zinc-blende CdTe (F-43m), P on Te's site next to a vacancy of Cd by r2SCAN (remark: the host may rearrange around P_Te–v_Cd(0); the host may rearrange around P_Te–v_Cd(-1); P_Te–v_Cd can rearrange into a lower defect) => metastable (0/-1) CTL above the VBM 0.21 eV
cubic diindium trioxide, C substitutional on O neighboring interstitial H by r2SCAN (remark: the host may rearrange around C_O–H_i(+5); C_O–H_i(+5) may not be converged) => metastable (+6/+5) CTL above the VBM 0.02 eV, metastable (+5/+4) CTL above the VBM 1.19 eV
low quartz (silicon(IV) oxide), interstitial H by r2SCAN => metastable (+1/0) CTL above the VBM 4.54 eV, metastable (0/-1) CTL above the VBM 3.87 eV
zinc-blende ZnSe (F-43m), vacancy of Zn next to a vacancy of Zn by HSE06 (remark: v_Zn–v_Zn(0) can rearrange into a lower defect; the host may rearrange around v_Zn–v_Zn(0); v_Zn–v_Zn can rearrange into a lower defect) => metastable (0/-1) CTL above the VBM 1.21 eV, metastable (0/-1) CTL below the CBM 1.20 eV